{"formula": "LuYO2I2", "sg": "P4mm", "xc": "rev-vdW-DF2", "conventional cell volume [Å³]": 138.8, "number of formula units Z": 1}
{"formula": "CdAsP", "sg": "I212121", "xc": "DFT (PBEsol)", "conventional cell volume (Z = 4) [Å³]": 277.6}
{"formula": "KTa4Re2Sb4", "sg": "P4/mmm, No. 123", "xc": "r2SCAN+rVV10", "conventional cell volume [Å³]": 261.7, "number of formula units Z": 1, "volume per atom [Å³]": 23.79}
{"formula": "γ-TiAl", "xc": "DFT (PBEsol)", "conventional cell volume [Å³]": 31.55, "number of formula units Z": 1}
{"formula": "Ba2ZrTiO6", "sg": "Pmm2, No. 25", "xc": "DFT (PBE)", "conventional cell volume (10 atoms) [Å³]": 140.9}
{"formula": "defect chalcopyrite ZnGa2Se4", "xc": "revPBE", "conventional cell volume [Å³]": 363.9, "number of formula units Z": 2, "volume per atom [Å³]": 25.99}
{"formula": "GeSe2", "sg": "P3_121, No. 152", "xc": "PBEsol+D3(BJ)", "conventional cell volume [Å³]": 218.4, "number of atoms in the cell": 9}
{"formula": "alpha-Sr2VO4", "xc": "r2SCAN meta-GGA", "conventional cell volume (14 atoms) [Å³]": 183.8}
{"formula": "Hf4NiPd7Sn4", "sg": "P-43m", "xc": "HSE06 hybrid DFT", "conventional cell volume [Å³]": 277.6, "number of atoms in the cell": 16, "volume per atom [Å³]": 17.35}
{"formula": "CuTe2Cl", "sg": "P2_1/c, No. 14", "xc": "PBE+D3(BJ)", "conventional cell volume [Å³]": 415.8, "number of formula units Z": 4}
{"formula": "calcite-type GaBO3", "xc": "CHGNet 0.3.0 (machine-learned potential)", "conventional cell volume (hexagonal axes) [Å³]": 267.5, "number of atoms in the cell": 30}
{"formula": "Zr2CoAl3", "sg": "P6_3/mmc, No. 194", "xc": "r2SCAN meta-GGA", "conventional cell volume [Å³]": 199.3, "number of formula units Z": 2, "volume per atom [Å³]": 16.61}
{"formula": "Nb2In", "sg": "I4/mmm, No. 139", "xc": "SevenNet-0 (machine-learned potential)", "conventional cell volume [Å³]": 119.0, "number of atoms in the cell": 6}
{"formula": "Sc7Zr11HgB34Bi", "sg": "P3m1", "xc": "r2SCAN meta-GGA", "conventional cell volume (54 atoms) [Å³]": 592.4}
{"formula": "W8Re", "sg": "I4/mmm, No. 139", "xc": "HSE06 hybrid DFT", "conventional cell volume (18 atoms) [Å³]": 282.3}
{"formula": "YTaN2", "sg": "R-3m, No. 166", "xc": "r2SCAN meta-GGA", "conventional cell volume (hexagonal axes, 12 atoms) [Å³]": 145.9}
{"formula": "SnMo3Se2Te6", "sg": "P3m1, No. 156", "xc": "r2SCAN+rVV10", "conventional cell volume [Å³]": 309.7, "number of formula units Z": 1, "volume per atom [Å³]": 25.81}
{"formula": "ilmenite NaBiO3", "sg": "R-3", "xc": "HSE06 hybrid DFT", "conventional cell volume (hexagonal axes) [Å³]": 431.1, "number of atoms in the cell": 30}
{"formula": "CaMgPCl", "sg": "P6_3mc, No. 186", "xc": "HSE06 hybrid DFT", "conventional cell volume (Z = 2) [Å³]": 196.2}
{"formula": "AlGaSb2", "sg": "P4/mmm, No. 123", "xc": "SevenNet-l3i5 (machine-learned potential)", "conventional cell volume (4 atoms) [Å³]": 95.37}
{"formula": "CdZnSSe", "sg": "P3m1, No. 156", "xc": "DFT-LDA", "conventional cell volume [Å³]": 89.92, "number of formula units Z": 1, "volume per atom [Å³]": 22.48}
{"formula": "Ga4O5", "sg": "C2/c, No. 15", "xc": "r2SCAN meta-GGA", "conventional cell volume [Å³]": 855.4, "number of formula units Z": 8}
{"formula": "SnGa2O4", "sg": "Ama2, No. 40", "xc": "PET-OMat-S+D3(BJ) (machine-learned potential)", "conventional cell volume (28 atoms) [Å³]": 421.9}
{"formula": "YPtSb", "sg": "F-43m", "xc": "SevenNet-l3i5 (machine-learned potential)", "conventional cell volume (Z = 4) [Å³]": 290.7}
{"formula": "CoAuCu", "sg": "P3m1", "xc": "WC", "conventional cell volume (Z = 1) [Å³]": 40.55}
{"formula": "Pd3In", "sg": "Pmmn", "xc": "r2SCAN+rVV10", "conventional cell volume [Å³]": 126.1, "number of formula units Z": 2}
{"formula": "Ti4InGaC2", "sg": "R-3m", "xc": "HSE06 hybrid DFT", "conventional cell volume (hexagonal axes) [Å³]": 340.1, "number of atoms in the cell": 24}
{"formula": "Sr2InSbO6", "sg": "C2/m, No. 12", "xc": "optB88-vdW", "conventional cell volume (20 atoms) [Å³]": 280.9}
{"formula": "MgHgZnCdTe4", "sg": "Cm", "xc": "AM05", "conventional cell volume [Å³]": 526.4, "number of formula units Z": 2}
{"formula": "Sc4CS3", "sg": "I4/mmm, No. 139", "xc": "HSE06 hybrid DFT", "conventional cell volume (16 atoms) [Å³]": 263.1}
{"formula": "PdZn", "sg": "C2/m", "xc": "HSE06 hybrid DFT", "conventional cell volume (Z = 4) [Å³]": 115.4}
{"formula": "WSe3", "sg": "P6/mmm, No. 191", "xc": "r2SCAN meta-GGA", "conventional cell volume (12 atoms) [Å³]": 386.2}